r2SCAN gives double perovskite Sr2ScSbO6 (space group P2_1/c, no. 14) a constant-volume heat capacity at 50 K of 34 J/(mol K), a constant-volume heat capacity at 100 K of 91 J/(mol K), a constant-volume heat capacity at 200 K of 163 J/(mol K), a constant-volume heat capacity at 298 K of 198 J/(mol K), a constant-volume heat capacity at 600 K of 234 J/(mol K) and a constant-volume heat capacity at 1000 K of 243 J/(mol K).